Computed values

Formula	Space group	Functional	Result
Cu4AuSi	Imma	DFT (r2SCAN)	main component Vzz of the EFG tensor at Si -3.61 ×10²¹ V/m²; η of the EFG at Si 0.25
ScTa6Sn6	P6/mmm	DFT (r2SCAN)	main component Vzz of the EFG tensor at Sc -1.76 ×10²¹ V/m²; η of the EFG at Sc 0.00; Sc quadrupolar coupling constant CQ (absolute value) 9.34 MHz; highest Sc NQR frequency 2.00 MHz; main component Vzz of the EFG tensor at Ta -33.7 ×10²¹ V/m²; η of the EFG at Ta 0.86